Simulation summary

| compound | space group | functional | result |
|---|---|---|---|
| RbCr4O8 | I4/m | r2SCAN+U | Cr–O nearest-neighbor distance 1.88 Å; Rb–O nearest-neighbor distance 2.93 Å |
| BaCaNiGa | R3m | r2SCAN+rVV10 | Ni–Ga nearest-neighbor distance 2.43 Å; Ca–Ga nearest-neighbor distance 3.04 Å; Ba–Ni nearest-neighbor distance 3.32 Å |
| C9H10CoO9 | P-1 | r2SCAN+U+rVV10 | H–O nearest-neighbor distance 0.98 Å; H–C nearest-neighbor distance 1.08 Å; C–O nearest-neighbor distance 1.22 Å; shortest C–C distance 1.39 Å; Co–O nearest-neighbor distance 2.05 Å |
| Sc6GeSi2S3 | C2/m | DFT-r2SCAN | Sc–Si nearest-neighbor distance 2.67 Å; Sc–S nearest-neighbor distance 2.68 Å; Sc–Ge nearest-neighbor distance 2.69 Å |
| SrCa3Sb3 | P213 | r2SCAN+rVV10 | Ca–Sb nearest-neighbor distance 3.17 Å; Sr–Sb nearest-neighbor distance 3.26 Å |
| Cs3Sn2Br7 | I4/mmm | r2SCAN+rVV10 | Sn–Br nearest-neighbor distance 2.89 Å; Cs–Br nearest-neighbor distance 3.54 Å |
| MoBe22 | Fd-3m | DFT-r2SCAN | shortest Be–Be distance 2.05 Å; Mo–Be nearest-neighbor distance 2.50 Å |
| SrCa2Ag2Sn2 | R-3m | DFT-r2SCAN | Ag–Sn nearest-neighbor distance 2.85 Å; Ca–Sn nearest-neighbor distance 3.15 Å; Sr–Ag nearest-neighbor distance 3.58 Å |